Simulation summary

Task: estimate the r2SCAN+rVV10 result for weinschenkite (YPO4·2H2O).
Answer: elastic constant C44 25.4 GPa, elastic constant C55 40.8 GPa, elastic constant C66 17.3 GPa, elastic constant C15 -16.7 GPa, elastic constant C25 -11.2 GPa and elastic constant C35 -19.5 GPa

Task: estimate the r2SCAN result for orthorhombic Nb2CoRh5 in Amm2, no. 38.
Answer: elastic constant C11 466 GPa, elastic constant C12 145 GPa, elastic constant C13 173 GPa, elastic constant C22 445 GPa, elastic constant C23 160 GPa and elastic constant C33 431 GPa

Task: estimate the r2SCAN result for orthorhombic KLiO in Cmce, no. 64.
Answer: elastic constant C44 48.9 GPa, elastic constant C55 8.1 GPa and elastic constant C66 1.1 GPa

Q: What does r2SCAN give for Ti2FePdBi2 in I-42d?
A: The elastic constant C11 is 151 GPa, the elastic constant C12 is 65.6 GPa, the elastic constant C13 is 59.9 GPa, the elastic constant C33 is 153 GPa, the elastic constant C44 is 42.7 GPa and the elastic constant C66 is 35.2 GPa.

Q: What does r2SCAN give for Sc7Pd2Se2 in Imm2?
A: The elastic constant C11 is 130 GPa, the elastic constant C12 is 68.8 GPa, the elastic constant C13 is 63.5 GPa, the elastic constant C22 is 149 GPa, the elastic constant C23 is 57.5 GPa and the elastic constant C33 is 114 GPa.

Q: What does r2SCAN give for monoclinic TaPd2Cu2 in C2/m, no. 12?
A: The elastic constant C11 is 303 GPa, the elastic constant C12 is 182 GPa, the elastic constant C13 is 129 GPa, the elastic constant C22 is 252 GPa, the elastic constant C23 is 178 GPa and the elastic constant C33 is 282 GPa.

Q: What does r2SCAN give for rhombohedral Sc3AlO6 in R-3, no. 148?
A: The elastic constant C11 is 345 GPa, the elastic constant C12 is 115 GPa, the elastic constant C13 is 140 GPa, the elastic constant C33 is 272 GPa, the elastic constant C44 is 92.9 GPa and the elastic constant C14 is -9.4 GPa.

Q: What does r2SCAN+rVV10 give for triclinic C15H12ClN3O in P-1, no. 2?
A: The elastic constant C45 is 1.9 GPa, the elastic constant C46 is -2.1 GPa and the elastic constant C56 is -1.2 GPa.

Task: estimate the r2SCAN result for LiMgN in Pnma.
Answer: elastic constant C11 207 GPa, elastic constant C12 87.5 GPa, elastic constant C13 18.3 GPa, elastic constant C22 209 GPa, elastic constant C23 27.1 GPa and elastic constant C33 254 GPa

Task: estimate the r2SCAN result for monoclinic Ba3AgSi2O8 in C2/m, no. 12 (remark: elastically unstable).
Answer: elastic constant C44 -20.3 GPa, elastic constant C55 38.1 GPa, elastic constant C66 -21.3 GPa, elastic constant C15 15.1 GPa, elastic constant C25 -8.3 GPa and elastic constant C35 7.3 GPa

Q: What does r2SCAN give for Pt5Al3 in Cmmm?
A: The elastic constant C11 is 298 GPa, the elastic constant C12 is 190 GPa, the elastic constant C13 is 172 GPa, the elastic constant C22 is 308 GPa, the elastic constant C23 is 181 GPa and the elastic constant C33 is 319 GPa.

Task: estimate the r2SCAN result for triclinic LaAg2CuF8 in P-1, no. 2.
Answer: elastic constant C24 -0.6 GPa, elastic constant C25 -2.3 GPa, elastic constant C26 -6.6 GPa, elastic constant C34 -4.6 GPa, elastic constant C35 -2.0 GPa and elastic constant C36 -1.7 GPa

Q: What does r2SCAN+rVV10 give for monoclinic Na2CeCu2Te4 in C2/m, no. 12?
A: The elastic constant C11 is 48.8 GPa, the elastic constant C12 is 24.8 GPa, the elastic constant C13 is 11.7 GPa, the elastic constant C22 is 67.7 GPa, the elastic constant C23 is 23.5 GPa and the elastic constant C33 is 45.2 GPa.

Task: estimate the r2SCAN result for cubic ScAgZnIn in F-43m, no. 216.
Answer: elastic constant C11 108 GPa, elastic constant C12 80.4 GPa and elastic constant C44 56.1 GPa

Task: estimate the r2SCAN result for trigonal TiTa3Ge2C2 in P3m1, no. 156.
Answer: elastic constant C11 273 GPa, elastic constant C12 171 GPa, elastic constant C13 162 GPa, elastic constant C33 320 GPa, elastic constant C44 167 GPa and elastic constant C14 2.9 GPa

Q: What does r2SCAN+rVV10 give for triclinic C5H6N2O5 in P-1, no. 2?
A: The elastic constant C11 is 33.4 GPa, the elastic constant C12 is 20.8 GPa, the elastic constant C13 is 25.0 GPa, the elastic constant C22 is 34.3 GPa, the elastic constant C23 is 22.4 GPa and the elastic constant C33 is 58.7 GPa.

Q: What does r2SCAN give for orthorhombic Ba8RhAu3 in C222, no. 21?
A: The elastic constant C44 is 7.0 GPa, the elastic constant C55 is 9.6 GPa and the elastic constant C66 is 7.2 GPa.

Task: estimate the r2SCAN+U result for triclinic MnSb3(PO4)6 in P1, no. 1.
Answer: elastic constant C44 50.1 GPa, elastic constant C55 34.9 GPa, elastic constant C66 41.3 GPa, elastic constant C14 15.4 GPa, elastic constant C15 6.3 GPa and elastic constant C16 8.6 GPa

Task: estimate the r2SCAN result for orthorhombic K2Bi(IO3)5 in Aem2, no. 39.
Answer: elastic constant C44 18.9 GPa, elastic constant C55 9.6 GPa and elastic constant C66 24.6 GPa

Task: estimate the r2SCAN result for triclinic Ba2Ir2As2N in P-1, no. 2.
Answer: elastic constant C45 1.5 GPa, elastic constant C46 5.7 GPa and elastic constant C56 -5.2 GPa

Task: estimate the r2SCAN result for GdNbO4 in C2/c.
Answer: elastic constant C46 1.2 GPa

Q: What does r2SCAN give for hexagonal ThPdIn in P-62m, no. 189?
A: The elastic constant C11 is 150 GPa, the elastic constant C12 is 66.7 GPa, the elastic constant C13 is 96.2 GPa, the elastic constant C33 is 156 GPa and the elastic constant C44 is 51.2 GPa.

Q: What does r2SCAN+rVV10 give for rhombohedral NiPS3 (nickel phosphorus trisulfide) in R-3, no. 148?
A: The elastic constant C11 is 157 GPa, the elastic constant C12 is 38.7 GPa, the elastic constant C13 is 8.0 GPa, the elastic constant C33 is 34.5 GPa, the elastic constant C44 is 7.6 GPa and the elastic constant C14 is -0.1 GPa.

Task: estimate the r2SCAN+rVV10 result for monoclinic Y3NTe3 in P21/c, no. 14.
Answer: elastic constant C44 27.8 GPa, elastic constant C55 27.1 GPa, elastic constant C66 22.2 GPa, elastic constant C15 -4.5 GPa, elastic constant C25 -3.9 GPa and elastic constant C35 -6.9 GPa

Q: What does r2SCAN give for triclinic Rb4HfO4 in P-1, no. 2?
A: The elastic constant C44 is 13.5 GPa, the elastic constant C55 is 13.7 GPa, the elastic constant C66 is 13.0 GPa, the elastic constant C14 is -2.1 GPa, the elastic constant C15 is 5.9 GPa and the elastic constant C16 is -2.3 GPa.

Task: estimate the r2SCAN result for monoclinic Ca6Ag2N in P21/c, no. 14.
Answer: elastic constant C11 54.0 GPa, elastic constant C12 23.0 GPa, elastic constant C13 23.9 GPa, elastic constant C22 38.5 GPa, elastic constant C23 26.0 GPa and elastic constant C33 45.2 GPa

Task: estimate the r2SCAN result for orthorhombic Sc3AlSi2 in Immm, no. 71.
Answer: elastic constant C44 65.9 GPa, elastic constant C55 43.4 GPa and elastic constant C66 105 GPa

Q: What does r2SCAN give for orthorhombic GdFe6Sn6 in Cmcm, no. 63?
A: The elastic constant C11 is 237 GPa, the elastic constant C12 is 40.1 GPa, the elastic constant C13 is 38.6 GPa, the elastic constant C22 is 191 GPa, the elastic constant C23 is 64.0 GPa and the elastic constant C33 is 194 GPa.

Task: estimate the r2SCAN result for orthorhombic Ti3PN in Cmcm, no. 63.
Answer: elastic constant C44 126 GPa, elastic constant C55 148 GPa and elastic constant C66 162 GPa

Task: estimate the r2SCAN+rVV10 result for orthorhombic BaSrMgSe3 in Pnma, no. 62.
Answer: elastic constant C11 71.9 GPa, elastic constant C12 29.3 GPa, elastic constant C13 30.3 GPa, elastic constant C22 79.0 GPa, elastic constant C23 23.2 GPa and elastic constant C33 72.8 GPa

Task: estimate the r2SCAN result for triclinic Sr2P4O12·6H2O in P-1, no. 2.
Answer: elastic constant C44 21.7 GPa, elastic constant C55 21.4 GPa, elastic constant C66 22.7 GPa, elastic constant C14 1.0 GPa, elastic constant C15 -4.5 GPa and elastic constant C16 2.8 GPa

Task: estimate the r2SCAN+rVV10 result for C13H16AgBrN2 in P-1.
Answer: elastic constant C11 23.0 GPa, elastic constant C12 8.0 GPa, elastic constant C13 7.9 GPa, elastic constant C22 12.6 GPa, elastic constant C23 9.2 GPa and elastic constant C33 17.3 GPa